{"compound": "Al8AsP3Sb4", "space_group": "I-4m2, No. 119", "method": "r²SCAN+D3(BJ)", "unit cell volume [Å³]": 789.5, "number of formula units Z": 2}
{"compound": "Mn2Co4GeSb", "space_group": "R-3m, No. 166", "method": "LDA", "unit cell volume (hexagonal axes) [Å³]": 282.8, "number of atoms in the cell": 24}
{"compound": "YAu6Si2", "space_group": "P4/mmm, No. 123", "method": "r2SCAN", "unit cell volume [Å³]": 162.5, "number of formula units Z": 1}
{"compound": "AgCuZnSnTe4", "space_group": "I-4, No. 82", "method": "PET-MAD-S 1.6 (machine-learned potential)", "unit cell volume [Å³]": 488.3, "number of atoms in the cell": 16, "volume per atom [Å³]": 30.52}
{"compound": "TiPt2S2Se4", "space_group": "P3m1, No. 156", "method": "rev-vdW-DF2", "unit cell volume [Å³]": 185.9, "number of atoms in the cell": 9, "volume per atom [Å³]": 20.65}
{"compound": "hexagonal Laves phase Mn2Co3Ge", "space_group": "P6_3/mmc, No. 194", "method": "PBE", "unit cell volume (Z = 2) [Å³]": 151.9}
{"compound": "ScCoAl2", "space_group": "Cmcm", "method": "r2SCAN", "unit cell volume (Z = 4) [Å³]": 251.2, "volume per atom [Å³]": 15.70}
{"compound": "Mg2Sb3As", "space_group": "C2, No. 5", "method": "HSE06", "unit cell volume [Å³]": 349.6, "number of formula units Z": 2, "volume per atom [Å³]": 29.14}